- Ca4Mn3Zn (#25): SevenNet-0 (machine-learned potential) (remark: doubtful: it relaxed to a cell whose proportions differ from the given one's by over 8%) shear modulus (Hill average) 9.15 GPa, Young's modulus (Hill average) 23.89 GPa, Poisson's ratio (Hill average) 0.306, longitudinal speed of sound in a polycrystal 3.312 km/s, transverse speed of sound in a polycrystal 1.751 km/s, elastic Debye temperature 193.9 K